Computed values

## Rb$_{2}$Tl$_{4}$O$_{7}$ [#162]
r2SCAN+rVV10 results
net magnetic moment: 0.0 μB/atom

## Sc4Pd2In5 [P2/m]
r2SCAN meta-GGA results
interband ε2 (0.5 eV): 75
interband ε2 (0.75 eV): 50
interband ε2 (1 eV): 39
interband ε2 (1.25 eV): 32
interband ε2 (1.5 eV): 26
interband ε2 (2 eV): 17

## Ba$_{2}$AuInO$_{4}$ [#123]
r2SCAN meta-GGA results
electron Frohlich coupling: 1.96
electron polaron binding: 76 meV
electron polaron mass: 0.45 m_e
mean longitudinal polar phonon: 38 meV

## La$_{5}$Ag$_{4}$Zn [#123]
r2SCAN meta-GGA results
density of states within about 0.4 eV of the Fermi level: 0.951 states/eV per atom